formula & space group & method & electrons per atom (filled shells, Rb 4p) & band centre from the valence band top (filled shells, Rb 4p) [eV] & electrons per atom (filled shells, Zn 3d) & band centre from the valence band top (filled shells, Zn 3d) [eV] & electrons per atom (filled shells, P 3p) & electrons per atom (filled shells, Se 4p) \\
\hline
Rb2ZnP2Se6 & P-1 & r2SCAN+rVV10 & 6.0 & -10.43 & 10 & -6.48 & 3.0 & 4.7 \\